DFT results

| compound | symmetry | functional | result |
|---|---|---|---|
| Al3O3(PO4) | R3m | GGA-PBE | unit cell volume (hexagonal axes) 344.8 Å³; number of formula units Z 3 |
| L11 PtCu | R-3m | r²SCAN | cell volume (hexagonal axes) 81.74 Å³; number of formula units Z 3; volume per atom 13.62 Å³ |
| Hf2C | P-3m1 | SOGGA | conventional cell volume 47.91 Å³; number of atoms in the cell 3 |
| CaHgAs | C2/m | r²SCAN | unit cell volume (Z = 4) 308.4 Å³ |
| VFe2Al | Fm-3m | r²SCAN | unit cell volume (Z = 4) 181.1 Å³ |
| InAlMgO4 | R3m | MACE-MPA-0 (machine-learned potential) | volume of the unit cell (hexagonal axes, Z = 3) 242.3 Å³ |
| CsNa4Cl5 | Immm | PET-OMat-S (machine-learned potential) | unit cell volume 559.9 Å³; number of atoms in the cell 20 |
| dilithium manganese silicate (Li2MnSiO4) | Pc | r2SCAN+U | cell volume (16 atoms) 170.2 Å³ |
| La3LuCu4O4 | I4mm | optPBE-vdW | cell volume (24 atoms) 464.4 Å³ |
| Cs2AgInCl6 double perovskite | Fm-3m | r²SCAN | volume of the unit cell 1164 Å³; number of atoms in the cell 40 |
| TiP-type HfAs | P63/mmc | r²SCAN | conventional cell volume (Z = 4) 158.1 Å³ |
| monoclinic chromic chloride | - | HSEsol | unit cell volume (Z = 4) 381.4 Å³ |